Simulation summary

compound; space group; system; method; E_onset (α = 10 μm⁻¹) [eV]; reflectivity at 589 nm [%]; n(589 nm); 589 nm extinction coefficient; n(193 nm); 193 nm extinction coefficient
ZnCN2; R-3m; -; r2SCAN; 4.473; 15.09; 2.270; 0.000; 1.967; 1.329
Cd5ZnSSe5; P3m1; -; r2SCAN; 2.924; 21.10; 2.671; 0.255; 2.392; 1.586
C5N4; R3c; biaxial ε_∥ = +3%, (11-20) plane; HSE12; 8.407; 5.576; 1.618; 0.000; 1.846; 0.000